Computed values

Calculations on the (010) surface of Rh3Zn2Al [Cmmm] (6.3 Å film) with PBEsol+DMFT yield a Sommerfeld constant of 9.012 mJ/(mol K²).
With r2SCAN+rVV10, we obtain for FeIn2S4 [I-42m] a heat capacity at 50 K and constant volume of 50.4 J/(mol K), a heat capacity at 100 K and constant volume of 94.5 J/(mol K), a heat capacity at 200 K and constant volume of 142.1 J/(mol K), a heat capacity at 298 K and constant volume of 158.2 J/(mol K), a heat capacity at 600 K and constant volume of 170.1 J/(mol K) and a heat capacity at 1000 K and constant volume of 172.9 J/(mol K).
Calculations on Al5RhRu4 [P4/mmm] with PBEsol+DMFT yield a Sommerfeld constant of 18.68 mJ/(mol K²).
Calculations on LaRhCuSn2 [P4/nmm] with r²SCAN yield an energy above the hull (EAH) of 11 meV/atom, a cohesive energy (E_coh) of 4.62 eV/atom, a N(E_F) of 0.49 per eV per atom, an unrenormalised electronic heat capacity coefficient of 5.75 mJ/(mol K²), a volumetric mass density of 8.26 g cm⁻³ and a formation energy per atom including spin-orbit coupling of -0.663 eV/atom.
Calculations on TaMo3S7Se [P3m1] with PBEsol+DMFT yield a Sommerfeld constant of 6.01 mJ/(mol K²).
With PBEsol+DMFT, we obtain for C3NV2Zr2 [R-3m] a Sommerfeld constant of 7.816 mJ/(mol K²).
With r²SCAN, we obtain for AsCuSiTi [P4/nmm] an energy above the hull (EAH) of 47 meV/atom, a cohesive energy (E_coh) of 4.54 eV/atom, a N(E_F) of 0.24 per eV per atom, an unrenormalised electronic heat capacity coefficient of 2.24 mJ/(mol K²) and a volumetric mass density of 6.11 g cm⁻³.
With r²SCAN, we obtain for Y2ZrInC [P4/mmm] an energy above the hull (EAH) of 87 meV/atom, a cohesive energy (E_coh) of 5.42 eV/atom, a N(E_F) of 0.41 per eV per atom, an unrenormalised electronic heat capacity coefficient of 4.85 mJ/(mol K²) and a volumetric mass density of 5.97 g cm⁻³.
Calculations on HfRu4Ga3 [Pmmm] with r²SCAN yield an energy above the hull (EAH) of 34 meV/atom, a cohesive energy (E_coh) of 5.50 eV/atom, a N(E_F) of 0.73 per eV per atom, an unrenormalised electronic heat capacity coefficient of 13.68 mJ/(mol K²), a volumetric mass density of 11.48 g cm⁻³ and a formation energy per atom including spin-orbit coupling of -0.489 eV/atom.
With PBEsol+DMFT, we obtain for MoTa5W2 [P4/mmm] a Sommerfeld constant of 18.320 mJ/(mol K²).
Calculations on CdMg4S5 [I-4m2] with GGA-PBEsol yield a lowest optical phonon frequency at Γ (imaginary shown as negative) of 52.51 cm⁻¹, a direction-averaged optical dielectric constant of 4.468, an orientation-averaged linear thermal expansion coefficient α_L(300 K) of 3.627 ppm/°C, a Grüneisen γ(300 K) of 0.400, an isobaric heat capacity C_p at T = 300 K of 222.0 J/(mol K) and a S_298.15 of 286.6 J/(mol K).
With PBEsol+DMFT, we obtain for Ga2Pd3 [I4/mmm] a Sommerfeld constant of 3.540 mJ/(mol K²).